Within r2SCAN meta-GGA, orthorhombic Zr<sub>7</sub>TiN<sub>4</sub> in Imm2, #44 is found to have a mean distance from Ti to its 3 nearest neighbours of 2.141 Å.